Simulation summary

SCAN+rVV10 predicts that tetragonal Cs$_2$SeI$_4$ [I4/mmm, No. 139] has a unit cell volume (14 atoms) of 700.9 Å³.
r²SCAN gives cubic Be$_{13}$Sb [Fm-3c, No. 226] a unit cell volume of 1083 Å³ and a number of formula units Z of 8.
r²SCANh predicts that rhombohedral OsRbF$_6$ [R-3, No. 148] has a unit-cell volume (hexagonal axes, 24 atoms) of 380.2 Å³.
r²SCAN+D3(BJ) gives tetragonal Hf$_3$Te$_2$ [I4/mmm, No. 139] a volume of the conventional unit cell (10 atoms) of 246.5 Å³.
GGA-PBEsol predicts that Mn8Zn [I4/mmm] has a unit cell volume of 195.0 Å³ and a number of atoms in the cell of 18.
r²SCAN gives monoclinic ZnAgZr [C2/m, No. 12] a unit cell volume (12 atoms) of 217.8 Å³.
GGA-PBEsol gives half-Heusler ZnLiAs [F-43m, No. 216] a cell volume (12 atoms) of 203.5 Å³ and a volume per atom of 16.96 Å³.
GGA-PBE gives monoclinic Al$_9$Fe$_3$Sm [C2/m, No. 12] a unit cell volume (Z = 2) of 397.0 Å³.
r²SCAN+rVV10 predicts that pyrite-type ZnS$_2$ has a volume of the unit cell (Z = 4) of 207.7 Å³ and a volume per atom of 17.31 Å³.
GGA-PBEsol predicts that D022 InPd$_3$ has a conventional cell volume of 125.2 Å³ and a number of atoms in the cell of 8.
r²SCAN predicts that orthorhombic Ag$_5$ZnLa$_4$ [Amm2, No. 38] has a unit cell volume (Z = 2) of 519.4 Å³ and a volume per atom of 25.97 Å³.
TM gives hexagonal InMoTiC [P6$_3$mc, No. 186] a unit cell volume (8 atoms) of 115.6 Å³ and a volume per atom of 14.46 Å³.
MS2 predicts that HfSnO4 [Cmmm] has a conventional cell volume of 147.2 Å³ and a number of formula units Z of 2.
r²SCAN+rVV10 gives orthorhombic Sr$_4$SiTeSe [I2$_1$2$_1$2$_1$, No. 24] a unit cell volume (Z = 4) of 898.0 Å³.
MACE-MPA-0 (machine-learned potential) predicts that tetragonal TaHfSr$_2$O$_6$ [P4/mcc, No. 124] has a unit-cell volume of 273.1 Å³ and a number of formula units Z of 2.
GGA-PBE predicts that tetragonal Cu$_2$AgIr [I-4m2, No. 119] has a cell volume (Z = 2) of 113.5 Å³.